When monoclinic Ca₂CuAg in P2₁/m, monoclinic is calculated with DFT-r2SCAN, the colour CIELAB (L*) is 87, the colour CIELAB (a*) is -4, the colour CIELAB (b*) is 7 and the colour CIELAB (C*) is 9.
When orthorhombic PbAlO(BO₃) in Pnma, orthorhombic is calculated with DFT-r2SCAN, the bulk modulus is 87 GPa.